Simulation summary

## DyTmO4H2 (Pm, no. 6)
r2SCAN results
density-of-states mass of conduction electrons: 0.46 m_0
N_c at 300 K: 7.9e+18 per cm³
CB1–CB2 separation: 0.56 eV
effective hole mass: 1.6 m_0
hole DOS effective mass: 2.4 m_0
300 K effective density of valence-band states N_V: 9.1e+19 per cm³

## MoNb2Te6 (C2/m, no. 12), (100)-plane biaxial strain: +1%
r2SCAN+D3(BJ) results
remark: doubtful
electronic density of states near the Fermi level (within about 0.2 eV): 0.294 states/eV per atom

## Ba2Ag4GaSn3 (P-4m2)
r2SCAN results
bulk modulus B_0: 54 GPa

## Ca2GeSe4 (Ama2, no. 40)
r2SCAN+rVV10 results
rigidity modulus: 17.5 GPa
modulus of elasticity in tension: 45.5 GPa
lateral contraction ratio ν: 0.30
D_calc: 4.27 g/cm3
B: 36.3 GPa
A^U: 0.30

## Al7Ag2CaSr2(10-11) slab (R-3m, no. 166), half a layer of Ca termination above Al
r2SCAN results
work function φ: 2.74 eV

## HfZrAu2Ga2 (P-6m2)
r2SCAN results
n(Hf 5d) per atom summed over filled states: 3.0
occupied Hf 5d band center relative to the Fermi level: -2.65 eV
n(Zr 4d) per atom summed over filled states: 3.1
occupied Zr 4d band center relative to the Fermi level: -2.55 eV
n(Au 5d) per atom summed over filled states: 9.4
occupied Au 5d band center relative to the Fermi level: -5.67 eV

## SnZr3CN (P-3m1, no. 164)
r2SCAN results
bulk modulus B_0: 168 GPa

## Hf2Si (I4/mcm)
HSE06 results
remark: without LO-TO splitting
maximum zone-center phonon frequency (no LO-TO splitting): 347 cm⁻¹

## Rb2HgHF6 (C2/m, no. 12)
HSE06 results
magnitude of the largest Hg magnetic moment within atomic spheres: 0.35 μB
magnitude of the largest F magnetic moment within atomic spheres: 0.17 μB

## (GeO2)0.4(ZrO2)0.4(HfO2)0.2 glass
r2SCAN+rVV10 results
remark: a learned potential made the glass
average BEC of Ge: 3.70 e
average BEC of Hf: 4.94 e
average BEC of O: -2.24 e
average BEC of Zr: 5.03 e

## FeRb3S3 (P21/c, no. 14)
r2SCAN results
θ_CW: -630 K

## AuPt2Ba6 (P-31m, no. 162)
r2SCAN+rVV10 results
interband contribution to ε_2 at 3 eV: 1.9
interband contribution to ε_2 at 5 eV: 3.8

## LiLa2MoO6 (P21/c)
r2SCAN+U shifted to the HSE06 gap results
static refractive index n(0): 2.27
ε_inf: 5.14
optical constant n at 589 nm: 2.20
zero-frequency electronic birefringence Δn(0): 0.077
birefringence Δn at 589 nm: 0.424
direct absorption edge (α = 1 μm⁻¹): 1.81 eV

## Ti2Pb3O7 (Imm2, no. 44)
r2SCAN results
D_calc: 7.86 g/cm3
E_coh: 5.43 eV atom⁻¹

## monoclinic zirconia, defect pair of Y on the Zr site and Nb on the Zr site
PBE0 results
donor level (+/0) above E_v: 0.71 eV
acceptor level (0/−) above E_v: 4.40 eV
double acceptor level (−/2−) above E_v: 5.02 eV

## Ni16MoSi7O32 (P-43m)
r2SCAN+U results
average volume per atom: 9.5 Å³ per atom